Simulation summary

| formula | space group | functional | result |
|---|---|---|---|
| rhombohedral Fe4B3C3O15 | R3, #146 | PBE+U | cell volume V (hexagonal axes, 75 atoms) 974.2 Å³; volume per atom 12.99 Å³ |
| hexagonal BeCN2 | P6_3cm, #185 | r2SCAN | cell volume V 194.2 Å³; number of atoms in the cell 24 |